DFT (r2SCAN) run on Ga4SnSb2Se (space group I-42m) finished: shear modulus G = 31 GPa, modulus of elasticity in tension = 77 GPa
DFT (r2SCAN) run on cubic Ni6W6C (space group #227) finished: reflectance at 450 nm = 56 %, reflectance at 550 nm = 62 %, reflectance at 633 nm = 63 %, reflectance at 650 nm = 63 %
DFT-PBEsol run on monoclinic GaIn2Ag3Se6 (space group #5), neutral selenium vacancy (VSe) (site 3 of 6), vs. pure elements, 24 atoms/cell finished: formation energy E_f = 2.20 eV
DFT (r2SCAN) run on orthorhombic In2Sr3Ge (space group #63) finished: density of states at the Fermi level = 0.41 per eV per atom